{"formula": "AuMnRhTa", "sg": "I-4m2", "xc": "HSE06", "net magnetization [μB/atom]": 0.00}
{"formula": "SrMn(BO3)2", "sg": "R-3", "xc": "r2SCAN+U", "net magnetization [μB/atom]": 0.00}
{"formula": "AsO5W", "sg": "C2/c", "xc": "r2SCAN+U", "net magnetization [μB/atom]": 0.00}
{"formula": "O6PaPb2V", "sg": "P21/c", "xc": "r2SCAN", "net magnetization [μB/atom]": 0.00}
{"formula": "AlMoP", "sg": "Fdd2", "xc": "r2SCAN", "net magnetization [μB/atom]": 0.00}
{"formula": "Pb2MnNpS5", "sg": "Cmc21", "xc": "r2SCAN", "net magnetization [μB/atom]": 0.00}
{"formula": "copper(II) tantalate", "sg": "Pmmm", "xc": "r2SCAN", "net magnetization [μB/atom]": 0.06}
{"formula": "RhCo3Ni2Pt6", "sg": "I4/mmm", "xc": "LDA", "net magnetization [μB/atom]": 0.69}
{"formula": "Bi10CuLaO28Ta4", "sg": "P1", "xc": "HSEsol", "net magnetization [μB/atom]": 0.00}
{"formula": "Zr3Mn2Ni4", "sg": "P-1", "xc": "r2SCAN", "net magnetization [μB/atom]": 0.58}
{"formula": "Al3BaTi5", "sg": "P4/nmm", "xc": "r2SCAN", "remark": "the magnetic order is undecided", "net magnetization [μB/atom]": 0.01}
{"formula": "Co3Lu2Si5", "sg": "C2/c", "xc": "r2SCAN", "net magnetization [μB/atom]": 0.06}
{"formula": "CrAu5", "sg": "Cm", "xc": "r2SCAN", "net magnetization [μB/atom]": 0.00}
{"formula": "CoFe6Ge", "sg": "P4/mmm", "xc": "r2SCAN", "net magnetization [μB/atom]": 2.22}
{"formula": "C3PY5", "sg": "Pbam", "xc": "r2SCAN", "net magnetization [μB/atom]": 0.00}
{"formula": "FePd", "sg": "I41/amd", "case": "-0.5% biaxial strain in the (001) plane", "xc": "LAK", "net magnetization [μB/atom]": 1.75, "measured": "unstrained FePd (disordered fcc, Fm-3m): saturation moment per atom 1.5 μB (298 K, atomically disordered)"}
{"formula": "Al2B2Co3", "sg": "Cmmm", "xc": "r2SCAN", "net magnetization [μB/atom]": 0.32}
{"formula": "MgCd3Te4", "sg": "I-42m", "xc": "r2SCAN", "net magnetization [μB/atom]": 0.00}
{"formula": "B2FeO6Ti", "sg": "R-3", "xc": "r2SCAN+U", "net magnetization [μB/atom]": 0.60}
{"formula": "pyrophanite (manganese titanate)", "xc": "SCAN", "remark": "in its own antiferromagnetic order", "net magnetization [μB/atom]": 0.00}
{"formula": "K3TlMn2Cl9", "sg": "P-3m1", "xc": "r2SCAN+U+rVV10", "net magnetization [μB/atom]": 0.00}
{"formula": "O'3-sodium nickel oxide", "sg": "C2/m", "xc": "revPBE+D3", "remark": "in its own antiferromagnetic order", "net magnetization [μB/atom]": 0.00}
{"formula": "CuFeS3", "sg": "R-3", "xc": "r2SCAN", "net magnetization [μB/atom]": 0.00}
{"formula": "Fe16O43Sr16", "sg": "P-1", "xc": "r2SCAN+U", "net magnetization [μB/atom]": 0.22}
{"formula": "B2BeMg2Rh5", "sg": "P4/mbm", "xc": "r2SCAN", "net magnetization [μB/atom]": 0.00}
{"formula": "Ru2Ir9Co", "sg": "P4/mmm", "case": "-1% biaxial strain in the (100) plane", "xc": "PBEsol", "remark": "doubtful", "net magnetization [μB/atom]": 0.04}
{"formula": "praseodymium oxyselenide", "sg": "P-3m1", "case": "fixed Pr2O2S cell", "xc": "HSE06", "net magnetization [μB/atom]": 0.80}
{"formula": "Ca2TiTaO6", "sg": "C2/m", "xc": "r2SCAN+U", "net magnetization [μB/atom]": 0.00}
{"formula": "Be2Co", "sg": "P-62m", "xc": "r2SCAN", "remark": "the magnetic order is undecided", "net magnetization [μB/atom]": 0.36}
{"formula": "SbZr3", "sg": "P42/n", "xc": "r2SCAN", "net magnetization [μB/atom]": 0.00}
{"formula": "Cl6PuTl2", "sg": "C2/m", "xc": "r2SCAN+U", "net magnetization [μB/atom]": 0.44}
{"formula": "Ca5Sb3", "sg": "P63/mcm", "xc": "r2SCAN", "remark": "the magnetic order is undecided", "net magnetization [μB/atom]": 0.12}